First-principles data

| crystal | space group | theory | result |
|---|---|---|---|
| tetragonal MoIrCo$_{6}$ | P4/mmm, no. 123 | PBEsol+DMFT | electronic heat capacity coefficient γ 58.400 mJ/(mol K²) |
| Re3Tc | P63/mmc | r2SCAN | energy above hull 5 meV/atom; cohesive energy 7.22 eV/atom; states at Fermi level 0.78 per eV per atom; unenhanced Sommerfeld coefficient 7.40 mJ/(mol K²); density 18.69 g/cm³; formation energy with spin-orbit coupling 0.011 eV/atom |
| orthorhombic LaCuP$_{2}$ | Fmm2, no. 42 | r2SCAN | energy above hull 11 meV/atom; cohesive energy 4.67 eV/atom; states at Fermi level 0.20 per eV per atom; unenhanced Sommerfeld coefficient 1.92 mJ/(mol K²); density 5.73 g/cm³ |
| trigonal AcScPd$_{2}$Ga$_{2}$ | P-3m1, no. 164 | r2SCAN | energy above hull 0.0 meV/atom; cohesive energy 4.46 eV/atom; states at Fermi level 0.69 per eV per atom; unenhanced Sommerfeld coefficient 9.72 mJ/(mol K²); density 8.24 g/cm³; formation energy with spin-orbit coupling -0.887 eV/atom |